| crystal | symmetry | method | hull distance [meV atom⁻¹] | cohesive energy of the solid [eV/atom] | DOS at EF [per eV per atom] | γ_bare [mJ/(mol K²)] | density [g/cm3] |
|---|---|---|---|---|---|---|---|
| La3Co4Al2 | C2/m | r²SCAN | 100 | 4.38 | 0.63 | 13.50 | 6.35 |